Calculated properties

[r²SCAN+rVV10] hexagonal BaPtBi (P6̄m2): cell volume = 277.0 Å³, number of formula units Z = 3
[r2SCAN] L12 Fe₃Ge: cell volume V = 49.16 Å³, number of atoms in the cell = 4